Computed values

Compound	Symmetry	Case	Functional	E_vac − E_VBM [eV]
Rb2Se2O7	C2/c	(100) surface	DFT-r2SCAN	7.18
Ge5Si	No. 4	(1 0 0)-oriented surface, H-terminated 11.8 Å slab	BLYP	4.70